Simulation summary

1. Ga2AsPSe6Te2 (space group #1): LDA (remark: doubtful: it includes the strain energy of another functional's geometry) mixing energy relative to GaPSe3Te and GaAsSe3Te in the P1 structure 14.89 meV per atom